Calculated properties

- PbClI [P3m1], on the lattice of CaClI: rVV10 lowest optical phonon at the zone centre (negative if imaginary) 73.06 cm⁻¹
- TcAgF6 [R-3, no. 148]: SevenNet-l3i5 (machine-learned potential) lowest optical phonon at the zone centre (negative if imaginary) 47.22 cm⁻¹
- NiPtAg2O4 [P2/m, no. 10]: PET-OMat-S (machine-learned potential) lowest optical phonon at the zone centre (negative if imaginary) 24.87 cm⁻¹
- Hf3TaAs [Pm-3m]: SOGGA lowest optical phonon at the zone centre (negative if imaginary) -73.48 cm⁻¹
- Co2PtNiAl2 [P4mm, no. 99]: r2SCAN meta-GGA lowest optical phonon at the zone centre (negative if imaginary) 111.6 cm⁻¹
- LaPd2Si [R-3m, no. 166], lattice fixed to that of LaPd2Ga: r2SCAN meta-GGA lowest optical phonon at the zone centre (negative if imaginary) 75.64 cm⁻¹
- ordered In0.5Al0.5Sb [R3m, no. 160]: r2SCAN meta-GGA lowest optical phonon at the zone centre (negative if imaginary) 31.33 cm⁻¹
- Ni4Cu3 [R3], on the lattice of Pt4Cu3: GGA-PBEsol lowest optical phonon at the zone centre (negative if imaginary) 98.86 cm⁻¹
- AgCu [R-3m, no. 166]: optPBE-vdW lowest optical phonon at the zone centre (negative if imaginary) 91.17 cm⁻¹
- Sc4SiSeS2 [P2/m, no. 10]: PET-OMat-S (machine-learned potential) lowest optical phonon at the zone centre (negative if imaginary) 119.4 cm⁻¹
- Hf2Ir2BiSb [P-4m2, no. 115]: PET-OMAD-S (machine-learned potential) lowest optical phonon at the zone centre (negative if imaginary) 87.59 cm⁻¹
- ordered Sn0.6Ge0.2Si0.2 [R3m, no. 160], shear strain of +1.8% between the [1-100] and [0001] directions: GFN1-xTB (tight binding) lowest optical phonon at the zone centre (negative if imaginary) 20.62 cm⁻¹